DFT results

[HSEsol] SbI3 (P-31m, no. 162): theoretical direct band gap = 2.289 eV; vs lab value: SbI3 (R-3): band gap 2.3 eV
[r2SCAN shifted to the HSE06 gap] RbCuInF6 (Imma, no. 74): long-wavelength limit of the optical refractive index n_∞ = 1.42, optical permittivity ε_opt = 2.01, index of refraction at 589 nm = 1.43, optical birefringence (λ → ∞) = 0.051, double refraction for 589 nm light = 0.055, Abbe number = 70
[DFT (r2SCAN)] Mg3Rh4Ga (P4/mmm, no. 123): average QTAIM charge of Mg = 1.59 e, average QTAIM charge of Rh = -1.31 e, average QTAIM charge of Ga = 0.46 e
[DFT (r2SCAN)] SrGa2P2 (P21/c, no. 14): energy above the convex hull = 35 meV atom⁻¹, atomization energy per atom = 3.62 eV/atom, theoretical density = 4.26 g/cm³